DFT results

We ran vdW-DF-cx on Ta2CrMn3 intermetallic (space group R-3m) and found that its DOS within ~0.4 eV of E_F is 1.257 states/eV per atom, its near-E_F spin polarization is 7.94 % and its largest atomic spin magnetic moment is 0.874 Bohr magnetons.

We ran WC on Pt2NiCu3 intermetallic (space group C2/m) and found that its DOS within ~0.4 eV of E_F is 0.717 states/eV per atom.

When In2Al4N3As3 (space group P3m1) is calculated with TM, the DOS within ~0.4 eV of E_F is 0.090 states/eV per atom.

We ran HSE12 on a neutral Mg-on-Zr antisite defect in MgZrPdAg intermetallic (space group F-43m) (32 atoms per supercell) and found that its DOS within ~0.4 eV of E_F is 0.482 states/eV per atom.

When zirconium niobium platinum sulfide (Zr2NbPtS8) (space group Imm2) is calculated with r²SCAN+D3(BJ), the DOS within ~0.4 eV of E_F is 0.384 states/eV per atom.

We ran PBEsol on Al substituting for Ni in Ni3In2Se2 (space group R-3m) (1 in 12) and found that its DOS within ~0.4 eV of E_F is 0.464 states/eV per atom.

When MoSi5C6 (space group P3m1) is calculated with r²SCAN+D3(BJ), the DOS within ~0.4 eV of E_F is 0.168 states/eV per atom.

We ran PBEsol on CrPt3 intermetallic (space group I4/mmm) and found that its DOS within ~0.4 eV of E_F is 1.056 states/eV per atom and its largest atomic spin magnetic moment is 2.442 Bohr magnetons. When CrPt3 (Pm-3m) is measured, the ordered moment is 2.22 μB (for Cr, 300 K, ordered alloy).

We ran r²SCAN on HfTaGa intermetallic (space group P4/nmm) (remark: doubtful) and found that its DOS within ~0.4 eV of E_F is 0.647 states/eV per atom.

When WMn4Ru intermetallic (space group F-43m) is calculated with PBEsol (remark: doubtful: the average over energy may be far from the value at the Fermi level itself, and can even change the other way), the DOS within ~0.4 eV of E_F is 1.279 states/eV per atom.

When Li replacing Au (next to 12 Pd) in Pd8Au3 intermetallic (space group C2/m) (on 1 of 9 sublattice sites) is calculated with GAM, the DOS within ~0.4 eV of E_F is 1.392 states/eV per atom.

We ran r²SCAN on a neutral Mo vacancy in MoNb2CN2 (space group P3m1) (24 atoms per supercell) and found that its DOS within ~0.4 eV of E_F is 0.365 states/eV per atom.

When scandium bismuth selenide (ScBi4Se7) (space group P-3m1) is calculated with LDA, the DOS within ~0.4 eV of E_F is 0.479 states/eV per atom.

We ran BEEF-vdW on calcium lanthanum iron carbide (CaLaFe2C2) (space group Imma) and found that its DOS within ~0.4 eV of E_F is 0.923 states/eV per atom and its ΔH_mix relative to CaFeC (P4/nmm) and LaFeC (P4/nmm) is 14.71 meV atom⁻¹.

When N substituting for S in TiS (space group P-6m2) (1 in 18) is calculated with HISS, the DOS within ~0.4 eV of E_F is 0.163 states/eV per atom.

We ran HSE06 on Hf replacing Ti (site 2 of 2) in titanium nickel sulfide (Ti3NiS6) (space group P-31c) (on 1 of 12 sublattice sites) and found that its DOS within ~0.4 eV of E_F is 0.287 states/eV per atom.

We ran r²SCAN+SOC on TaTi2Mo9 intermetallic (space group Immm) and found that its DOS within ~0.4 eV of E_F is 0.674 states/eV per atom and its ΔH_mix relative to TaMo3 (Fm-3m) and TiMo3 (Fm-3m) is -3.319 meV atom⁻¹.

When BaTeSe (space group Imm2) is calculated with PBEsol (remark: doubtful: it relaxed to a cell whose proportions differ from the given one's by over 8%), the DOS within ~0.4 eV of E_F is 0.157 states/eV per atom.

When manganese chromium aluminum boride (MnCrAlB2) (space group C2/m) is calculated with optB88-vdW+SOC, the DOS within ~0.4 eV of E_F is 0.452 states/eV per atom.

When a neutral Pt vacancy (site 2 of 2) in Pt2Ti2S3Se5 (space group Pm) (24 atoms per supercell) is calculated with HSE06+D3(BJ), the DOS within ~0.4 eV of E_F is 0.200 states/eV per atom.

We ran PBEsol on Ge replacing Al in Y2Pt3Al intermetallic (space group P6_3/mmc) (16.7% Ge doping) and found that its DOS within ~0.4 eV of E_F is 0.478 states/eV per atom.

We ran BEEF-vdW on Sc4AsTeSeS (space group Imma) (Imma order with 50% unlike pairs) and found that its DOS within ~0.4 eV of E_F is 0.511 states/eV per atom and its total energy with respect to the P2/m-ordered phase is 1.029 meV atom⁻¹.

When Bi replacing As in Cu3AsS4 (space group P-43m) (on 1 of 4 sublattice sites) is calculated with r²SCAN+D4, the DOS within ~0.4 eV of E_F is 0.426 states/eV per atom.

When Pd8Al intermetallic (space group I4/mmm) is calculated with LDA, the DOS within ~0.4 eV of E_F is 1.053 states/eV per atom.